First-principles data

Crystal; Space group; Method; ΔH_f [eV/atom]; lab value
PbTa2O6 (lead metatantalate); #162; r²SCAN; -2.74; -
rhombohedral Cr2S3; R-3; r²SCAN; -1.04; Cr2S3 (phase not stated): formation enthalpy = -432.3 kJ/mol (298.15 K)